DFT results

r2SCAN meta-GGA predicts that Ni12Zn3Al (P4/mmm) has a unit cell volume of 176.2 Å³ and a number of atoms in the cell of 16.
r2SCAN+D3(BJ) predicts that InGaSSe (Cm, no. 8) has a volume of the conventional unit cell of 193.2 Å³, a number of formula units Z of 2 and a volume per atom of 24.15 Å³.
SevenNet-l3i5 (machine-learned potential) gives Ca2SiSe5 (Cm, no. 8) a unit-cell volume (16 atoms) of 431.0 Å³.
r2SCAN meta-GGA predicts that Co3PtN (P63/mmc, no. 194) has a unit cell volume (20 atoms) of 220.2 Å³.
r2SCAN+rVV10 gives Sr2YPaP4 (P2/m, no. 10) a conventional cell volume of 205.0 Å³ and a number of atoms in the cell of 8.
PET-MAD-S 1.6 (machine-learned potential) predicts that antiperovskite Lu3AlC (Pm-3m, no. 221) has a cell volume (Z = 1) of 103.4 Å³.
PW91 gives HfTaV4 (R-3m) a volume of the conventional unit cell (hexagonal axes, 36 atoms) of 567.8 Å³.
r2SCAN+rVV10 gives K2Li6ThTe6 (R-3) a volume of the conventional unit cell (hexagonal axes) of 1284 Å³ and a number of atoms in the cell of 45.
PET-OMat-S (machine-learned potential) gives TiCr3N4 (Pm-3m, no. 221) (remark: not the ground state) a cell volume V of 71.92 Å³, a number of formula units Z of 1 and a volume per atom of 8.990 Å³.
r2SCAN+rVV10 predicts that BeGeF4 (P21/m, no. 11) has a conventional cell volume (Z = 2) of 154.4 Å³.
DFT-LDA predicts that SnZnO2 (P-4m2, no. 115) has a cell volume V (8 atoms) of 113.0 Å³ and a volume per atom of 14.12 Å³.
r2SCAN meta-GGA predicts that LiSc2Cl6 (P42/mnm, no. 136) has a cell volume (Z = 2) of 407.5 Å³.